{"compound": "Se8 V3 W1", "space_group": "Cm", "method": "HSE06", "calculated layer band gap [eV]": 0.84}
{"compound": "O3 Os1 Tl1", "space_group": "R-3", "method": "HSE06", "calculated layer band gap [eV]": 2.51}